DFT results

- CeCdTl (space group No. 194): DFT-PBEsol phonon-limited resistivity at 300 K 120.0 μΩ cm
- ordered W0.75Mo0.25 (space group No. 223): DFT-r2SCAN phonon-limited resistivity at 300 K 13.6 μΩ cm